- Bi₂S₃ (100)/hexagonal Si₃N₄ (101̄0) heterostructure: r²SCAN+rVV10 with HSE06 band edges valence offset (film less substrate) 0.312 eV, conduction offset (film less substrate) -3.85 eV
- 1L MoTe₂ supported on Ag (100): r²SCAN+rVV10 unrelaxed work of separation 0.768 J/m², spacing 2.80 Å, work function of the contact 4.36 eV
- Ni5Ag3 in Pmm2: r2SCAN volume 13.1 Å³ per atom
- Cs2TaI5Cl in I4mm: r²SCAN+rVV10 electron effective mass 1.40 electron masses
- triclinic S₄SbTl₃ in P1̄, (010) slab, outermost layer Tl, subsurface S, from the bulk band edges: r²SCAN+rVV10 surface ionization energy 4.97 eV
- cubic Cu₇V in Fm3̄m: PBEsol+DMFT largest lasting moment of a d shell in the paramagnet 2.919 μB, largest instantaneous moment of a d shell 3.207 μB
- tetragonal BaF₈Hg₂ in I422: r2SCAN electrons per atom (filled shells, Ba 5p) 6.0, band centre from the valence band top (filled shells, Ba 5p) -9.36 eV, electrons per atom (filled shells, Hg 5d) 9.5, band centre from the valence band top (filled shells, Hg 5d) -5.15 eV, electrons per atom (filled shells, F 2p) 5.6, band centre from the valence band top (filled shells, F 2p) -2.26 eV
- Pd4Pt2Zn in C2/m: r2SCAN field gradient Vzz (Zn) -0.66 ×10²¹ V/m², field gradient's asymmetry (Zn) 0.18, quadrupole coupling size (Zn) 1.95 MHz, highest NQR line (Zn) 0.582 MHz